| Formula | Symmetry | Functional | ΔH$_f$ [eV atom⁻¹] |
|---|---|---|---|
| CuNbS$_2$ | Pnma | r2SCAN meta-GGA | -0.94 |